DFT results

MgCu2O4 (R3m) by r²SCAN => vibrational contribution to the free energy at 50 K 67 meV atom⁻¹, vibrational contribution to the free energy at 100 K 66 meV atom⁻¹, vibrational contribution to the free energy at 200 K 60 meV atom⁻¹, vibrational contribution to the free energy at 298 K 46 meV atom⁻¹, vibrational contribution to the free energy at 600 K -33 meV atom⁻¹, vibrational contribution to the free energy at 1000 K -193 meV atom⁻¹
AlSr2O4 (I4/mmm) by r²SCAN => vibrational contribution to the free energy at 50 K 56 meV atom⁻¹, vibrational contribution to the free energy at 100 K 55 meV atom⁻¹, vibrational contribution to the free energy at 200 K 45 meV atom⁻¹, vibrational contribution to the free energy at 298 K 26 meV atom⁻¹, vibrational contribution to the free energy at 600 K -68 meV atom⁻¹, vibrational contribution to the free energy at 1000 K -250 meV atom⁻¹
Ga4CdSb4Se (R3m) by r2SCAN+rVV10 => vibrational contribution to the free energy at 50 K 25 meV atom⁻¹, vibrational contribution to the free energy at 100 K 19 meV atom⁻¹, vibrational contribution to the free energy at 298 K -40 meV atom⁻¹, vibrational contribution to the free energy at 600 K -192 meV atom⁻¹, vibrational contribution to the free energy at 1000 K -454 meV atom⁻¹
CrNbN (P4/nmm) by r²SCAN => vibrational contribution to the free energy at 50 K 62 meV atom⁻¹, vibrational contribution to the free energy at 100 K 61 meV atom⁻¹, vibrational contribution to the free energy at 200 K 53 meV atom⁻¹, vibrational contribution to the free energy at 298 K 37 meV atom⁻¹, vibrational contribution to the free energy at 600 K -49 meV atom⁻¹, vibrational contribution to the free energy at 1000 K -220 meV atom⁻¹
GaCrCo2 (Fm-3m) by r²SCAN => vibrational contribution to the free energy at 50 K 39 meV atom⁻¹, vibrational contribution to the free energy at 100 K 37 meV atom⁻¹, vibrational contribution to the free energy at 200 K 24 meV atom⁻¹, vibrational contribution to the free energy at 298 K 1 meV atom⁻¹, vibrational contribution to the free energy at 600 K -111 meV atom⁻¹, vibrational contribution to the free energy at 1000 K -319 meV atom⁻¹
K2MoO9P2 (C2/c) by r²SCAN => vibrational contribution to the free energy at 50 K 83 meV atom⁻¹, vibrational contribution to the free energy at 100 K 80 meV atom⁻¹, vibrational contribution to the free energy at 200 K 70 meV atom⁻¹, vibrational contribution to the free energy at 298 K 52 meV atom⁻¹, vibrational contribution to the free energy at 600 K -35 meV atom⁻¹, vibrational contribution to the free energy at 1000 K -203 meV atom⁻¹
LaLi3Te3 (R-3) by r2SCAN+rVV10 => vibrational contribution to the free energy at 50 K 31 meV atom⁻¹, vibrational contribution to the free energy at 100 K 26 meV atom⁻¹, vibrational contribution to the free energy at 200 K 4 meV atom⁻¹, vibrational contribution to the free energy at 298 K -29 meV atom⁻¹, vibrational contribution to the free energy at 600 K -170 meV atom⁻¹, vibrational contribution to the free energy at 1000 K -418 meV atom⁻¹
GaInMnF6 (P312) by r2SCAN+U => vibrational contribution to the free energy at 50 K 44 meV atom⁻¹, vibrational contribution to the free energy at 100 K 40 meV atom⁻¹, vibrational contribution to the free energy at 200 K 22 meV atom⁻¹, vibrational contribution to the free energy at 298 K -4 meV atom⁻¹, vibrational contribution to the free energy at 600 K -126 meV atom⁻¹, vibrational contribution to the free energy at 1000 K -346 meV atom⁻¹
YZn5 (P6/mmm) by r²SCAN => vibrational contribution to the free energy at 50 K 26 meV atom⁻¹, vibrational contribution to the free energy at 100 K 21 meV atom⁻¹, vibrational contribution to the free energy at 200 K -1 meV atom⁻¹, vibrational contribution to the free energy at 298 K -34 meV atom⁻¹, vibrational contribution to the free energy at 600 K -180 meV atom⁻¹, vibrational contribution to the free energy at 1000 K -433 meV atom⁻¹
Ag2PdIrF8 (P-1) by r²SCAN => vibrational contribution to the free energy at 50 K 45 meV atom⁻¹, vibrational contribution to the free energy at 100 K 40 meV atom⁻¹, vibrational contribution to the free energy at 200 K 22 meV atom⁻¹, vibrational contribution to the free energy at 298 K -6 meV atom⁻¹, vibrational contribution to the free energy at 600 K -131 meV atom⁻¹, vibrational contribution to the free energy at 1000 K -353 meV atom⁻¹
SrBaTe4 (P4/nbm) by r2SCAN+rVV10 => vibrational contribution to the free energy at 50 K 15 meV atom⁻¹, vibrational contribution to the free energy at 100 K 6 meV atom⁻¹, vibrational contribution to the free energy at 200 K -26 meV atom⁻¹, vibrational contribution to the free energy at 298 K -71 meV atom⁻¹, vibrational contribution to the free energy at 600 K -252 meV atom⁻¹, vibrational contribution to the free energy at 1000 K -552 meV atom⁻¹
spinel Al5CuS8 by r²SCAN => vibrational contribution to the free energy at 50 K 51 meV atom⁻¹, vibrational contribution to the free energy at 100 K 49 meV atom⁻¹, vibrational contribution to the free energy at 200 K 39 meV atom⁻¹, vibrational contribution to the free energy at 298 K 20 meV atom⁻¹, vibrational contribution to the free energy at 600 K -77 meV atom⁻¹, vibrational contribution to the free energy at 1000 K -264 meV atom⁻¹